DFT results

VRhPdAu in P4mm was studied in r2SCAN with spin–orbit coupling, where its mL(V) with spins along the c direction equals 0.007 μB, its mL(Rh) with spins along the c direction equals 0.002 μB, its mL(Pd) with spins along the c direction equals -0.002 μB, its V orbital moment for magnetization along the a axis equals -0.001 μB, its Rh orbital moment for magnetization along the a axis equals 0.015 μB and its Pd orbital moment for magnetization along the a axis equals -0.006 μB. Within DFT-r2SCAN, LaFeBC in P4/nmm is found to have a mean La Bader volume of 19.6 Å³, a mean Fe Bader volume of 13.2 Å³, a mean B Bader volume of 8.8 Å³ and a mean C Bader volume of 16.7 Å³. cubic SrF2 in Fm-3m was studied in r2SCAN shifted to the HSE06 gap, where its direct-transition absorption onset at α = 10 × 10⁴ cm⁻¹ equals 9.66 eV, its linear absorption coefficient (direct transitions, 589 nm) equals 0.00 per μm and its ideal solar cell efficiency η (thickness L = 0.5 μm, direct absorption) equals 0.0 %. Within DFT-r2SCAN, the Ba 3d core level of Ba5Ge3F in I4/mcm (reference: barium, in space group 229) is found to have a binding energy relative to the Fermi level of 779.88 eV, a chemical shift of the core level of -0.62 eV, a ΔBE (initial-state contribution) of -0.96 eV and a relaxation contribution to the binding energy shift of 0.33 eV. Within DFT-r2SCAN, Cu2HgSiS4 in I-42m (at 300 kelvin) is found to have a third-order force as a percentage of the second-order force for classical thermal displacements of 21, a percent 4-phonon contribution to τ⁻¹ of heat-carrying phonons of 35 and a percentage of κ_lat carried by phonon coherences of 10. amorphous indium tin aluminum hafnium oxide (Sn/(In+Sn+Al+Hf) = 0.36, Al/(In+Sn+Al+Hf) = 0.18, Hf/(In+Sn+Al+Hf) = 0.08) was studied in r2SCAN+rVV10 (remark: a learned potential made the glass; this method failed its lab check; its conductivities tend to be low), where its vibrational thermal conductivity at 100 K in the Allen–Feldman model equals 0.421 W/m·K, its vibrational thermal conductivity at 150 K in the Allen–Feldman model equals 0.574 W/m·K, its vibrational thermal conductivity at 200 K in the Allen–Feldman model equals 0.685 W/m·K, its vibrational thermal conductivity at 250 K in the Allen–Feldman model equals 0.765 W/m·K, its vibrational thermal conductivity at 400 K in the Allen–Feldman model equals 0.892 W/m·K and its vibrational thermal conductivity at 500 K in the Allen–Feldman model equals 0.930 W/m·K. Within PET-OMat-S (machine-learned potential), TaFePtPd in I-4m2 (under biaxial strain of +2% in the (001) plane) is found to have an E(ε) − E(0) of 8.137 meV atom⁻¹ and an avg. in-plane stress (+ = tension) of 4.125 GPa. TiAl in Fd-3m was studied in DFT-r2SCAN, where its softest optical mode frequency at q = 0 (negative if unstable) equals 199.7 cm-1. Holes in YAsTe in Pnma was studied in HSE06 with spin–orbit coupling, where its thermoelectric power at 900 K and a carrier density of 1e+18 cm⁻³ equals -42 μV/K, its thermoelectric power at 900 K and a carrier density of 1e+19 cm⁻³ equals -41 μV/K and its thermoelectric power at 900 K and a carrier density of 1e+20 cm⁻³ equals -36 μV/K. Within DFT-r2SCAN, MgZrN2 in R-3m is found to have a pressure shift rate of the highest-frequency vibrational mode of 3.4 cm-1/GPa, a mode Grüneisen parameter γ(ω_max) of 1.00, a lowest Grüneisen parameter among modes from 50 cm-1 upward of 0.77 and a bulk modulus (K) of 188 GPa. Within DFT-r2SCAN, Ca5Ga2Sb in I4/mcm is found to have a calculated E_gap of 0.00 eV. Within r2SCAN+rVV10, AuSbO2 in P1 is found to have a crystallographic density Dx of 10.35 g/cm3, a decomposition energy (negative if stable) of 80 meV atom⁻¹, an E_coh of 4.17 eV atom⁻¹ and a Fermi-level density of states of 0.10 per eV per atom.